* MgOsGe₂ [Immm]: r2SCAN magnetic moment 0.00 μB/formula unit
* CoAuSb₆ [C2/m]: r2SCAN+rVV10 total spin moment per formula unit 0.65 μB
* LiCuS [Cmcm]: vdW-DF-cx net magnetic moment 0.00 μB/formula unit
* Ba₁₀CoMo₉O₄₀ [I4̄]: r2SCAN+U (remark: the magnetic order is undecided) magnetic moment 1.00 μB per formula unit
* Cu5GaO3S [P21/c]: r2SCAN+rVV10 magnetic moment 0.00 μB/formula unit
* InTi₃Ag₂ [P4/mmm]: r2SCAN (remark: doubtful; another spin order may be lower) total spin moment per formula unit 3.34 μB
* CsZnI₃ [P1̄]: r2SCAN total spin moment per formula unit 0.00 μB
* Rb₂PtH₂I₂ [Pmm2]: r2SCAN+rVV10 total spin moment per formula unit 0.00 μB
* MnPt₁₂In₃ [P4/mmm]: r2SCAN total spin moment per formula unit 4.54 μB
* Zr3CO4 [P42/mmc]: r2SCAN+rVV10 total magnetic moment per formula unit 0.00 μB
* Sc₉Zr₄Re₂₃ [P31m]: r2SCAN total magnetic moment 0.00 μB/formula unit
* NiGaSi₂O₆ [R3]: PBEsol (remark: another spin order may be lower) net magnetic moment 1.09 μB per formula unit